crystal; space group; case; method; Néel temperature by the force theorem [K]; lab value
CrVO₃; No. 148; transition: Néel; PBE force theorem, Monte Carlo; 153; CrVO3 (phase not stated): Néel temperature = 163 K (approximate)
MnTcO₃; No. 161; transition: Néel; PBE force theorem, Monte Carlo; 575; -
Li₃Mn₂NiAs₃; No. 129; transition: Néel; PBE force theorem, Monte Carlo; 310; -